Calculated properties

FeMn3RbO8 (space group Cm, no. 8); r²SCAN+U; ΔE_hull 0.0 meV/atom; mass density 5.04 g/cm³
C8H24Br2N4 (space group P2_1/c, no. 14); r²SCAN+rVV10; ΔE_hull 84 meV/atom; crystal binding energy relative to isolated atoms 3.95 eV atom⁻¹; mass density 1.69 g/cm³
C12H14CaN8 (space group P2_1/c, no. 14); r²SCAN+rVV10; ΔE_hull 163 meV/atom; crystal binding energy relative to isolated atoms 4.89 eV atom⁻¹; mass density 1.47 g/cm³
CdMnS2 (space group P3m1); DFT (r2SCAN); ΔE_hull 19 meV/atom; crystal binding energy relative to isolated atoms 3.50 eV atom⁻¹; mass density 4.10 g/cm³
ordered Cs0.25Na0.5Li0.25H (space group Cmcm, no. 63); DFT (r2SCAN); ΔE_hull 36 meV/atom; crystal binding energy relative to isolated atoms 2.01 eV atom⁻¹; mass density 2.35 g/cm³
C24H16Cu2FeI4N8 (space group P-1, no. 2); r²SCAN+rVV10; ΔE_hull 332 meV/atom; crystal binding energy relative to isolated atoms 4.98 eV atom⁻¹; mass density 2.72 g/cm³; formation energy E_f calculated with spin–orbit coupling (SOC) 0.106 eV atom⁻¹
Rb2SnS3 (space group P-1); r²SCAN+rVV10; ΔE_hull 0.0 meV/atom; crystal binding energy relative to isolated atoms 3.51 eV atom⁻¹; mass density 3.33 g/cm³; formation energy E_f calculated with spin–orbit coupling (SOC) -1.116 eV atom⁻¹
SnMg3Te4 (space group I-42m, no. 121); r²SCAN+rVV10; ΔE_hull 121 meV/atom; crystal binding energy relative to isolated atoms 3.09 eV atom⁻¹; mass density 4.04 g/cm³; formation energy E_f calculated with spin–orbit coupling (SOC) -0.712 eV atom⁻¹